Calculated properties

| Compound | Space group | Method | Calculated minimum direct band gap [eV] |
|---|---|---|---|
| triclinic C8H6Cl4 | P-1, No. 2 | EV93 | 3.450 |
| SnGeSe2 | P21/m | rVV10 | 0.772 |